Calculated properties

1. double perovskite PtCoLa2O6: r2SCAN+U constant-volume specific heat capacity at 298 K 0.323 J g⁻¹ K⁻¹
2. CsRbAuSb (P21/m): r2SCAN+rVV10 constant-volume specific heat capacity at 298 K 0.183 J g⁻¹ K⁻¹
3. Al2CaSr2P4 (C2/m, monoclinic): r²SCAN constant-volume specific heat capacity at 298 K 0.514 J g⁻¹ K⁻¹
4. Ge3SeS2 (P21/m, monoclinic): r2SCAN+rVV10 constant-volume specific heat capacity at 298 K 0.391 J g⁻¹ K⁻¹
5. thallous cobaltinitrite (Tl3Co(NO2)6) (Fm-3, cubic): r2SCAN+U constant-volume specific heat capacity at 298 K 0.393 J g⁻¹ K⁻¹
6. CdAg2SiTe2Se2 (Fmm2, orthorhombic): r2SCAN+rVV10 constant-volume specific heat capacity at 298 K 0.246 J g⁻¹ K⁻¹
7. alpha-sodium trioxovanadate(V) (C2/c, monoclinic): r²SCAN constant-volume specific heat capacity at 298 K 0.769 J g⁻¹ K⁻¹
8. Cd2K2OSe2 (C2/m, monoclinic): r2SCAN+rVV10 constant-volume specific heat capacity at 298 K 0.347 J g⁻¹ K⁻¹